Simulation summary

We ran DFT (PBEsol) on CaMgSb in No. 139 and found that its lowest zone-center optical phonon frequency (negative if imaginary) is 72.39 cm^-1, its coefficient of linear expansion at 300 K averaged over the three principal axes is 16.82 ppm/K, its macroscopic Grüneisen parameter at 300 K is 1.521, its molar heat capacity at constant pressure and 300 K is 73.50 J/(mol K) and its entropy S at T = 298.15 K is 107.91 J/(mol K). When CdInPS in No. 160 is calculated with DFT (PBEsol), the lowest zone-center optical phonon frequency (negative if imaginary) is 45.69 cm^-1, the coefficient of linear expansion at 300 K averaged over the three principal axes is 5.042 ppm/K, the macroscopic Grüneisen parameter at 300 K is 0.637, the molar heat capacity at constant pressure and 300 K is 91.80 J/(mol K) and the entropy S at T = 298.15 K is 136.16 J/(mol K).